First-principles data

Co2HfSi (Fm-3m, cubic) (compare: mixture) was studied in GGA-PBEsol, where its volume in PBEsol equals 12.75 Å³ per atom, its formation energy in PBEsol equals -0.610 eV per atom and its largest moment on an atom in PBEsol equals 1.00 μB.
Within GGA-PBEsol, Y2CoSn6 (Cmmm, orthorhombic) (compare: mixture) is found to have a volume in PBEsol of 23.32 Å³ per atom and a formation energy in PBEsol of -0.496 eV per atom.